Calculations on FeGeSbO6 [P-31c, trigonal] with r2SCAN+U yield an electrons per atom (filled shells, Fe 3d) of 5.6, a band centre from the valence band top (filled shells, Fe 3d) of -5.94 eV, an electrons per atom (filled shells, Ge 4s) of 0.6, a band centre from the valence band top (filled shells, Ge 4s) of -7.64 eV, an electrons per atom (filled shells, Ge 4p) of 0.9 and a band centre from the valence band top (filled shells, Ge 4p) of -4.52 eV.
Calculations on Sc4C2S [Cmcm, orthorhombic] with r²SCAN yield an electrons outside the atoms per formula unit of 0.10.
With r²SCAN, we obtain for Sr2MgZn4Sn3 [P-4m2] a mean Bader charge (Sr) of 1.38 e, a mean Bader charge (Mg) of 1.39 e, a mean Bader charge (Zn) of -0.44 e and a mean Bader charge (Sn) of -0.80 e.
With r²SCAN, we obtain for the (110) surface of Ta2WMo [P4mm] (4.5 Å film) a density of states within about 0.2 eV of the Fermi level of 1.239 states/eV per atom.